DFT results

According to r²SCAN with HSE06 band edges, a native Te interstitial in zinc beryllium telluride (ZnBe3Te4) (P-43m) (remark: further charges may be stable) has a zero phonon line (hole capture at charge -2) of 2.18 eV, a relaxation energy (hole capture at charge -2) of 0.51 eV, a mean phonon energy (hole capture at charge -2) of 25 meV, a classical barrier to nonradiative capture (hole capture at charge -2) of 1.36 eV, an emission peak if radiative (hole capture at charge -2) of 1.67 eV and an emission width at 300 K (hole capture at charge -2) of 0.40 eV.
According to DD-RSH-CAM, a Ba substitutional on C in 4H-SiC (Wyckoff site 2b, x = 1/3, y = 2/3, z = 0.44) (remark: further charges may be stable) has a zero phonon line (hole capture at charge +1) of 2.00 eV, a relaxation energy (hole capture at charge +1) of 0.19 eV, a mean phonon energy (hole capture at charge +1) of 79 meV, a lower bound on the Huang Rhys factor (hole capture at charge +1) of 2.3, a classical barrier to nonradiative capture (hole capture at charge +1) of 4.44 eV and an emission peak if radiative (hole capture at charge +1) of 1.81 eV.